First-principles data

BaSr2Cu4 (space group Immm) by DFT-LDA (remark: doubtful: it includes the strain energy of another functional's geometry) → energy of formation 0.08 eV per atom
Na3NpGe2Te6 (space group C2/m, No. 12) by r2SCAN+rVV10 → energy of formation -0.70 eV per atom
ordered Al0.5Ga0.5BiO4 (space group Immm, No. 71) by DFT (PBEsol) → energy of formation -1.54 eV per atom
YNi5Si3 (space group Pnma) by DFT (r2SCAN) → energy of formation -0.71 eV per atom
IrAsP (space group P21/c) by DFT (r2SCAN) → energy of formation -0.64 eV per atom
intermetallic VW (space group R-3m, No. 166) by MACE-MPA-0 (machine-learned potential) → energy of formation 0.29 eV per atom
potassium silver carbide KAgC2 (space group P4/mmm, No. 123) by DFT (r2SCAN) → energy of formation 0.32 eV per atom
ordered BaSe0.5S0.5 (space group Pmmn, No. 59) by r2SCAN+rVV10 → energy of formation -2.42 eV per atom
thorium plutonium nitride Th3PuN6 (space group P-1, No. 2) by DFT (r2SCAN) → energy of formation -1.61 eV per atom
radium strontium cadmium antimonide RaSrCdSb2 (space group Cmc21, No. 36) by DFT (PBEsol) → energy of formation -0.85 eV per atom
lithium magnesium platinum antimonide LiMgPtSb (space group F-43m, No. 216) by TM → energy of formation -0.59 eV per atom
calcium carbide CaC2 (space group P-1, No. 2) by DFT (r2SCAN) → energy of formation -0.14 eV per atom [experimental value: CaC2 (C11, I4/mmm): formation enthalpy -59.8 kJ/mol (298 K)]
zinc nickel vanadium oxide Zn2NiV3O8 (space group C2, No. 5) by r2SCAN+U → energy of formation -2.13 eV per atom
intermetallic TiTaMoCo (space group Imm2, No. 44) by PET-OMat-S (machine-learned potential) → energy of formation -0.09 eV per atom
intermetallic Hf3Cu2Zn (space group P4/mmm, No. 123) by DFT (r2SCAN) → energy of formation -0.14 eV per atom
intermetallic Ca2Cu7Zn (space group P-4m2, No. 115) by DFT (r2SCAN) → energy of formation -0.04 eV per atom
ytterbium gold indium germanide Yb3AuIn3Ge2 (space group P-62m, No. 189) by DFT (r2SCAN) → energy of formation -0.71 eV per atom
intermetallic Ag4AuZn4 (space group I4/mmm, No. 139) by DFT (r2SCAN) → energy of formation -0.07 eV per atom
intermetallic HfFe4Sn (space group F-43m, No. 216) by DFT (r2SCAN) → energy of formation -0.12 eV per atom
lead palladium neptunium selenide PbPdNpSe3 (space group P21/m, No. 11) by r2SCAN+rVV10 → energy of formation -1.02 eV per atom
Sn2GeSe6 (space group R-3, No. 148) by DFT-LDA (remark: doubtful: it includes the strain energy of another functional's geometry) → energy of formation -0.26 eV per atom
calcium zinc silicide Ca2ZnSi3 (space group Fmmm, No. 69) by DFT (r2SCAN) → energy of formation -0.50 eV per atom
yttrium rhodium phosphide YRh3P (space group I4mm, No. 107) by DFT (r2SCAN) → energy of formation -0.98 eV per atom
beta-TiPt by RPA@r2SCAN → energy of formation -0.79 eV per atom
MgMn3O(PO4)3 (space group P21/m, No. 11) by r2SCAN+U → energy of formation -2.42 eV per atom
rock salt NaH by HSE06+D3 → energy of formation -0.31 eV per atom [experimental value: formation enthalpy -14 kcal/mol, or -0.304 eV/atom (rock-salt)]
RuOBrCl (space group Imm2, No. 44) by r2SCAN+rVV10 → energy of formation -0.84 eV per atom
manganese niobium oxide MnNbO4 (space group Pm, No. 6) by r2SCAN+U → energy of formation -2.53 eV per atom
Nb3Te0.75Pb0.25 (space group Pm-3n, No. 223), randomly substituted solid solution by DFT (r2SCAN) → energy of formation -0.19 eV per atom
calcium arsenide Ca4As3 (space group I-43d, No. 220) by r2SCAN+rVV10 → energy of formation -1.34 eV per atom
LiTl3V2Cl9 (space group C2/m) by r2SCAN+U → energy of formation -1.47 eV per atom
indium gallium nitride In2GaN3 (space group P-4m2, No. 115) by DFT (PBEsol) → energy of formation -0.14 eV per atom